## Sc₃InO [Pm3̄m, no. 221]
DFT (r2SCAN) results
DOS within ~0.2 eV of EF: 0.653 states/eV per atom

## Cu₂SO₄ [Fddd, no. 70], conduction electrons
HSE06 with spin–orbit coupling results
Seebeck coefficient at 600 K and a carrier concentration of 1e+18 cm⁻³: -562 μV/K
Seebeck coefficient at 600 K and a carrier concentration of 1e+19 cm⁻³: -365 μV/K
Seebeck coefficient at 600 K and a carrier concentration of 1e+20 cm⁻³: -179 μV/K
Seebeck coefficient at 600 K and a carrier concentration of 1e+21 cm⁻³: -51 μV/K